At the r2SCAN level, Lu3MgZrN5 (Cm) shows a density of 9.34 g/cm³. At the rev-vdW-DF2 level, SbAsS3 (Cmc2_1) shows a density of 4.05 g/cm³ and an energy above competing phases of 93 meV/atom. Experiment gives SbAsS3 (getchellite, P21/c) a density of 4.02 g/cm³ (from X-ray cell).